HSE06 gives hydrogen in an interstitial position (H_i) in GaN (remark: shallow levels aren't counted) a maximum stable defect charge q of 1 e and a min. stable charge state of -1 e.
HSE06 gives a vacancy on the aluminum sublattice (V_Al) in corundum (Al2O3) (remark: v_Al(+3) can rearrange into a lower defect; the host may rearrange around v_Al(+3); v_Al can rearrange into a lower defect; shallow levels aren't counted) a maximum stable defect charge q of 3 e.
HSE06 predicts that the vacancy–nitrogen complex (V_O–N_O) in cubic Cu2O (space group Pn-3m, #224) (remark: shallow levels aren't counted) has a maximum stable defect charge q of 0 e and a min. stable charge state of -1 e.
HSE06 predicts that the selenium–gold complex (Se_Si–Au_Si) in Si (remark: shallow levels aren't counted) has a maximum stable defect charge q of 2 e and a min. stable charge state of -1 e.
HSE06 predicts that the hafnium–fluorine complex (Hf_Y–F_O) in cubic Y2O3 (remark: shallow levels aren't counted) has a maximum stable defect charge q of 2 e and a min. stable charge state of -2 e.
HSE06 predicts that the nitrogen–chlorine complex (N_Te–Cl_Te) in ZnTe (remark: shallow levels aren't counted) has a maximum stable defect charge q of 0 e.
HSE06 predicts that chlorine at the oxygen position (Cl_O) in baddeleyite (ZrO2) (remark: the host may rearrange around Cl_O(+3); shallow levels aren't counted) has a maximum stable defect charge q of 3 e.